Calculated properties

Within r2SCAN+rVV10, Ruddlesden–Popper Cs3Cd2Cl7 is found to have a Brillouin figure (n⁷p²/ρv)_max of 190.3 10⁻⁹ m² s/kg, a pressure derivative of the average refractive index (dn/dP) of 16.07 10⁻³ per GPa and a maximum M_2 (longitudinal acoustic mode) of 12.1 10⁻¹⁵ s³/kg.